Calculated properties

Measurements on NaAlSi2O6 (C2/c) find a density of 3.34 g/cm³ (jadeite). When jadeite (NaAlSi2O6) (C2/c) is calculated with GGA-PBEsol, the mass per unit volume is 3.31 g/cm3.
We ran r²SCAN on ZnPt2Zr (#225) and found that its mass per unit volume is 13.70 g/cm3, its cohesive energy per atom is 5.53 eV/atom and its density of states at the Fermi energy is 0.46 per eV per atom.
We ran r²SCAN on NiSrBN (#129) and found that its mass per unit volume is 5.40 g/cm3, its energy relative to the most stable decomposition products is 29 meV atom⁻¹, its cohesive energy per atom is 5.19 eV/atom and its density of states at the Fermi energy is 0.08 per eV per atom.
When InBi2S4Cl (#12) is calculated with r2SCAN+rVV10, the mass per unit volume is 6.23 g/cm3, the energy relative to the most stable decomposition products is -17 meV atom⁻¹ and the cohesive energy per atom is 3.39 eV/atom.
When Ni4Li2TeO8 (#139) is calculated with r2SCAN+U, the mass per unit volume is 5.63 g/cm3 and the energy relative to the most stable decomposition products is 57 meV atom⁻¹.
Experiment gives SiC (R3m) a density of 3.21 g/cm³ (15R). Experiment gives SiC (phase not stated) a cohesive energy of 6.15 eV per atom. We ran GGA-PBE on 15R-SiC (R3m) and found that its mass per unit volume is 3.09 g/cm3, its energy relative to the most stable decomposition products is 141 meV atom⁻¹ and its cohesive energy per atom is 6.27 eV/atom.
When RhV (#65) is calculated with r²SCAN, the mass per unit volume is 9.51 g/cm3, the energy relative to the most stable decomposition products is -43 meV atom⁻¹, the cohesive energy per atom is 5.50 eV/atom and the density of states at the Fermi energy is 0.46 per eV per atom.
In the lab, V2O5 (Pmmn) shows a density of 3.357 g/cm³. When V2O5 (#43) is calculated with r2SCAN+U, the mass per unit volume is 2.37 g/cm3 and the energy relative to the most stable decomposition products is 44 meV atom⁻¹.